{"compound": "K2BaV2(PO4)4", "space_group": "No. 12", "method": "r2SCAN+U", "relative volume change on filling with lithium [%]": 1.7, "average Li intercalation voltage [V]": 3.18, "energy of the Li-filled structure relative to competing phases [meV per atom]": 1, "incorporated Li content x (atoms/f.u.)": 2, "mean lithium binding energy at interstitial sites [eV]": 3.18}